DFT results

Task: estimate the r²SCAN result for Ba3Pd2Sn4 [C2/m].
Answer: NN Pd–Sn separation 2.64 Å and NN Ba–Sn separation 3.61 Å

Task: estimate the SevenNet-l3i5 (machine-learned potential) result for Sr2Au2SSeF2 [P4mm] (remark: without LO-TO splitting).
Answer: highest optical phonon frequency at Γ 282 cm⁻¹

Q: What does r²SCAN give for LaRh2GaSb [P4/nmm]?
A: The average interband ε₂ between 800 and 2500 nm is 28.

Task: estimate the r2SCAN+rVV10 result for Na3AmI6 [C2].
Answer: calculated energy band gap 0.38 eV

Task: estimate the HSE06 result for Co2HfGa [P4/mmm] (under biaxial strain of -3% in the (001) plane).
Answer: frequency of the lowest Γ-point optical mode (negative values denote imaginary frequencies) 107.6 cm⁻¹

Task: estimate the r²SCAN result for the (110) surface of Ni4FeS4 [I-42m].
Answer: surface energy σ 0.66 J m⁻²

Q: What does PBEsol give for the (110) facet of Ti2NbCo [P4/mmm] (4.2 Å thick film)?
A: The density of states within about 0.2 eV of the Fermi energy is 1.201 states/eV per atom.

Task: estimate the DD-RSH-CAM with spin-orbit coupling result for ilmenite-type NaNbO3 [R-3].
Answer: calculated lowest direct band-to-band transition energy minus band gap in DD-RSH-CAM 0.00 eV

Q: What does r²SCAN give for the (100) facet of beta-PbO2 (outermost layer O, subsurface Pb)?
A: The isotropic part of the surface stress tensor (positive for tension) is 1.7 N/m.

Task: estimate the r2SCAN+rVV10 result for CsSm2CuS4 [Cmcm].
Answer: ΔHf -1.92 eV atom⁻¹

Q: What does r²SCAN give for PrEr3S6 [P21/m]?
A: The bulk/shear modulus ratio is 2.06, the P-wave velocity VP is 4.69 km/s, the vt is 2.54 km/s, the Debye sound velocity vD is 2.84 km/s, the Debye temp. is 296 K and the minimum lattice thermal conductivity κ_min is 0.67 W/mK.

Q: What does PBEsol+DMFT at 600 K with J = 0 eV and a fixed double counting give for CoNi [P-3m1] (j: 0.0, double counting: fixed, bands: pbesol, kelvin: 600)?
A: The spectral weight on magnetic ions normalised to the total at the poorer edge of the DMFT energy gap, assigned 0 if there is no gap or a broad band sets it is 0.00 %.

Q: What does r²SCAN give for a single selenium impurity atom in NiAs-type AuSn (remark: it replaces Sn; with a chemical potential of -0.26 eV for the replaced atom)?
A: The solution energy E_sol (elemental solute reference) is 0.21 eV.

Q: What does PBEsol give for TaNi2Zn [P4/mmm]?
A: The Debye temperature (elastic) is 364.8 K.

Q: What does r²SCAN give for ZrMo2O8 [Pmn21] (remark: signs depend on the cell's orientation)?
A: The Pockels coefficient r23 is 3.26 pm/V, the Pockels coefficient r33 is 1.89 pm/V, the Pockels coefficient r42 is 1.53 pm/V, the Pockels coefficient r13 is 0.76 pm/V and the Pockels coefficient r51 is 0.15 pm/V.

Q: What does HSE06 give for LiMgCuSn [F-43m] (on the lattice of LiMgPtSn)?
A: The calculated energy band gap is 0.00 eV.

Task: estimate the r2SCAN+rVV10 result for neutral V(Se) in ordered MgTe0.2Se0.8 [I-4m2] (4f position, fractional coordinates 0, 0.5, 0.64, Se-rich chemical potential).
Answer: ΔEf without atomic relaxation 4.88 eV and total moment difference (final − initial) 0.0 μ_B

Q: What does PET-OMat-S (machine-learned potential) give for CsLi2P [R-3m]?
A: The frequency of the lowest Γ-point optical mode (negative values denote imaginary frequencies) is -25.88 cm⁻¹.

Task: estimate the r2SCAN+rVV10 result for amorphous Ge31Se52Te17 (remark: a learned potential made the glass).
Answer: density 4.461 g/cm^3, Young's modulus of elasticity 16.344 GPa, average coordination number 2.633, avg. bond length 2.443 Å and E_form -0.140 eV atom⁻¹

Q: What does PBE0 give for the Ta(Sn)-V(O) complex in rutile SnO2?
A: The association energy ((Ta(Sn)–V(O))^••• from Ta(Sn)^• + V(O)^••, energy cost of separating the pair) is -0.78 eV and the association energy ((Ta(Sn)–V(O))^• from Ta(Sn)^• + V(O)^×, energy cost of separating the pair) is -0.41 eV.

Q: What does r²SCAN give for the (110) facet of In2Ge [Fm-3m] (4.8 Å thick film) (remark: doubtful)?
A: The density of states within about 0.2 eV of the Fermi energy is 0.714 states/eV per atom.

Task: estimate the PBEsol result for MgNb6O16 [P1].
Answer: density 5.11 g/cm^3 and energy above the convex hull of competing phases 58 meV/atom

Task: estimate the PET-MAD-S 1.6 (machine-learned potential) result for In5GaP3Sb3 [P3m1] (-1.2% strain applied along the [0001] axis).
Answer: volume 28.9 Å3/atom

Task: estimate the r²SCAN result for the (10-10) facet of ScZrAu2Ga2 [P-6m2] (outermost layer 2 Au, subsurface ScZr).
Answer: work function φ 4.86 eV

Q: What does PBE0 give for gillespite (BaFeSi4O10)?
A: The bulk modulus K is 88 GPa.
In experiments on it, the bulk modulus is 62 GPa (gillespite I (tetragonal), single crystal, isothermal, static compression).

Task: estimate the r²SCAN result for the (112) surface of La2Pd4InSn3 [P-4m2] (ending in PdSn over La2Pd2InSn).
Answer: work function φ 3.89 eV

Task: estimate the r²SCAN result for Y2Cu4AgGa3 [P-4m2].
Answer: ε″ (interband, 3 eV) 7.2 and ε″ (interband, 5 eV) 7.3

Task: estimate the r²SCAN result for LiCoAs [P4/nmm].
Answer: Co 3d projected DOS at the Fermi level (states/eV per Co atom) 0.92, As 4s projected DOS at the Fermi level (states/eV per As atom) 0.023 and As 4p projected DOS at the Fermi level (states/eV per As atom) 0.48

Q: What does r²SCAN give for Y3Ru2 [P63/m]?
A: The DOS at EF is 0.60 per eV per atom.

Q: What does PBEsol give for La3GeN [Pm-3m]?
A: The volume is 24.5 Å3/atom.

Task: estimate the r²SCAN result for Ba5HfN4F2 [Amm2] (remark: signs depend on the cell's orientation).
Answer: second-order NLO tensor element d32 -46.1 pm/V, second-order NLO tensor element d31 23.2 pm/V and second-order NLO tensor element d33 1.93 pm/V

Task: estimate the r²SCAN result for La2CuS4 [P21/m].
Answer: reflectance (λ = 450 nm) 25 %, reflectance (λ = 550 nm) 25 %, reflectance (λ = 633 nm) 22 % and reflectance (λ = 650 nm) 22 %